| Formula | Symmetry | Theory | Result |
|---|---|---|---|
| ordered Mg0.75Zn0.25F2 | #65 | DFT (PBE) | unit cell volume (24 atoms) 283.2 Å³; volume per atom 11.80 Å³ |
| MgWMo2N6 | R3m | r²SCANh | unit cell volume (hexagonal axes) 283.5 Å³; number of atoms in the cell 30; volume per atom 9.450 Å³ |